Formula; Symmetry; Functional; Density ρ [g/cc]
Ti5Zn2; C2/m; r2SCAN; 5.38